{"compound": "thortveitite-type Sc2Ge2O7", "space_group": "C2/m", "system": "interstitial Co", "method": "r²SCAN", "remark": "with the framework broken", "binding energy of an extra cobalt atom to the host lattice [eV]": -3.46}